| Compound | Space group | System | Theory | Remark | Defect formation enthalpy ΔHf [eV] |
|---|---|---|---|---|---|
| VTiO3 | R32 | Ti_V^{0}, pure-element reservoirs, 40-atom supercell | DFT-PBEsol | not the ground state | -1.77 |
| VTi2Si6 | C222 | Va_Ti^{0}, pure-element reservoirs, 36-atom supercell | SevenNet-l3i5 (machine-learned potential) | - | 3.20 |